Calculated properties

With r2SCAN+SOC, we obtain for MgV2Rh3 [P4/mmm] a vanadium orbital moment m_orb for S ∥ c of 0.008 Bohr magnetons and a V orbital moment for magnetization along the a axis of -0.001 Bohr magnetons.
With r2SCAN+U, we obtain for NiCm2SnO6 [P21/c] a maximum sphere-projected spin moment of 6.38 Bohr magnetons, an average spin splitting within 1 eV below the valence band maximum of 0.012 eV and a mean spin splitting ⟨ΔE_s⟩ of the empty bands (lowest 1 eV) of 0.007 eV.
With r2SCAN+rVV10, we obtain for C14H12N2O4Pb [P-1] an electron effective mass at 7° from the normal to the ab plane of 2.6 m_e, a m_e* at 21° from [1−10] of 5.9 m_e and a m_e* at 13° from [110] of 12 m_e.
Calculations on Ca3BAsO3 [P6_3/mmc] with HSE06 yield a computed band gap of 3.1 eV.
Calculations on KCu2H3P2O8F2 [C2/m] with PBEsol+U (remark: has imaginary modes; without LO-TO splitting) yield a highest Γ-point phonon frequency of 3600 cm-1.
With PBEsol, we obtain for Zr8Cu [I4/mmm] a density of states within about 0.2 eV of the Fermi energy of 1.307 states/eV per atom, a G_H of 21.34 GPa, a Young's modulus (Voigt–Reuss–Hill average) of 59.69 GPa, an elastic constant C11 of 132.8 GPa, an elastic constant C12 of 82.71 GPa and an elastic constant C13 of 87.30 GPa.
With HSE06, we obtain for the B-vacancy pair (B_{Si}–V_{Ge}) in zincblende Si0.5Ge0.5 [F-43m] (atomically ordered alloy) (remark: B_Si–v_Ge(-2) can rearrange into a lower defect) a total magnetisation (charge state -2) of 1 Bohr magnetons.
With PBEsol, we obtain for Na2PbHgCl6 [R3] (-0.75% [1-100] uniaxial strain) a computed minimum direct energy gap of 2.638 eV.
Calculations on Ho3GaO6 [Cmc2_1] with r2SCAN yield an incompressibility of 160 GPa.
With r2SCAN, we obtain for CaAlGe [P-6m2] a mean imaginary part of the interband dielectric function from 800 to 2500 nm of 15.
With HSE06+SOC, we obtain for hole carriers in BeSnAsP [I2_12_12_1] a Seebeck coefficient S at T = 900 K and doping concentration 1e+18 cm⁻³ of 602 μV K⁻¹, a Seebeck coefficient S at T = 900 K and doping concentration 1e+19 cm⁻³ of 407 μV K⁻¹, a Seebeck coefficient S at T = 900 K and doping concentration 1e+20 cm⁻³ of 231 μV K⁻¹ and a Seebeck coefficient S at T = 900 K and doping concentration 1e+21 cm⁻³ of 101 μV K⁻¹.
With r2SCAN+rVV10 shifted to the HSE06 gap, we obtain for CsAgYCl6 [C2] a refractive index n at 34° from [100] (λ = 589 nm) of 1.50, a refractive index at 39° from [001] at a wavelength of 589 nm of 1.90 and a refractive index n_b at 589 nm of 1.97.
With r2SCAN+rVV10, we obtain for the MgAl2O4(110)/Ge(110) interface a W_sep of 1.10 J/m^2, a closest atomic contact across the interface of 1.94 angstrom and a dipole potential step across the interface of -1.36 eV.
With r2SCAN, we obtain for the (001) surface of GaTaO4 [C2/m] (ending in O over O and GaO) a computed surface gap of 4.17 eV.
With r2SCAN, we obtain for Rb2PO3 [C2/m] an E_hull of 39 meV per atom, a cohesive energy of the solid of 4.50 eV atom⁻¹ and a density ρ of 3.45 g/cc.
With r2SCAN+U, we obtain for TlNi2IrO6 [R3] a N(E_F) of 0.18 per eV per atom.
Calculations on SnPtS2Te2 [P2/m] (-1.2% [100] uniaxial strain) with rVV10 (remark: doubtful: it relaxed to a cell whose proportions differ from the given one's by over 8%) yield a lowest optical phonon frequency at Γ (imaginary shown as negative) of 69.60 cm-1.
Calculations on a Sn dopant on a Bi site (Sn_{Bi}) in trirutile Bi2MgO6 with r2SCAN with HSE06 band edges (remark: further charges may be stable) yield a no-phonon line energy for electron trapping by the defect in charge state 0 of 0.52 eV, a relaxation energy for electron capture in charge state 0 of 0.55 eV, an average phonon energy for electron capture in charge state 0 of 52 meV, a Huang–Rhys factor (lower bound) for electron capture in the 0 charge state of 10.5 and a classical electron capture barrier ΔE_b (initial charge 0) of 0.00 eV.
Calculations on scheelite-type RbReO4 ((100) plane strained biaxially by +1%) with HSE06 yield a computed band gap of 5.8 eV.
With r2SCAN+U, we obtain for the (10-11) surface of Mn4B2S6O25 [P-3] (ending in O (out of MnO3) over half a plane of O, S, MnO2 (out of MnO3) and O) a Mn magnetic moment (topmost sites, within atomic spheres) of 4.04 Bohr magnetons.
Calculations on AuS [C2/m] (at a temperature of 600 K) with r2SCAN+rVV10 yield a 3rd-order/2nd-order force ratio in percent for thermal displacements with classical statistics of 24, a percentage share of four-phonon interactions in the scattering of heat-conducting phonons of 29 and a Wigner coherence term as a percentage of total κ_L of 4.
With PBEsol, we obtain for Mg3VNi4 [R-3m] a volume of 13 Å³ per atom.
Calculations on Ni3Cu3In2 [Pmmm] with r2SCAN yield a nearest-neighbour bond length d(Ni–Cu) of 2.60 angstrom, a nearest-neighbour bond length d(Ni–In) of 2.60 angstrom and a smallest copper–copper separation d_min of 2.64 angstrom.
With r2SCAN+rVV10 with HSE06 band edges, we obtain for P6222 NbSi2(0001) on Pm-3m BaSnO3(100) (remark: this method failed a lab check: a barrier's change between two metals on one substrate) a Φ_Bn of -0.668 eV and a Φ_Bp of 3.25 eV.